DFT-r2SCAN gives the Se_Sc[0] defect (site 1 of 2) in AsSb3Sc6Se2 (space group C2/m, No. 12) (36 atoms/cell) an electronic DOS in a window of about ±0.4 eV centered on the Fermi energy of 0.384 states/eV per atom. DFT-r2SCAN gives the La_Sc[0] defect in LaNiP2Sc (space group P63mc, No. 186) (30 atoms/cell) (remark: doubtful: the average over energy may be far from the value at the Fermi level itself, and can even change the other way) an electronic DOS in a window of about ±0.4 eV centered on the Fermi energy of 0.198 states/eV per atom.